Calculated properties

Compound, Space group, Case, Theory, Remark, Result
InAl3AsSb3, Pm, -, r2SCAN, -, volume 29.1 A^3/atom
interface between a-Si₀.₆La₀.₄O₁.₈ and single-layer MoS₂, -, -, dielectric-dependent PBE0, a learned potential made the glass; this method failed its lab check, computed forbidden gap width of the dielectric 7.354 eV
Al₇ScN₈, No. 8, "aluminum-site vacancy, Wyck. 2a, frac. coords. 0.51 0 0.01, most defect-favoring growth limit", r²SCAN with HSE06 band edges, further charges may be stable, formation energy with the Fermi level at midgap 5.99 eV
MnAsO₂At, No. 11, -, r²SCAN shifted to the HSE06 gap, -, "refractive index (589 nm, 42° from c) 2.49; refractive index at 589 nm for light polarized along b 2.58; refractive index n at 28° from [100] (λ = 589 nm) 2.60"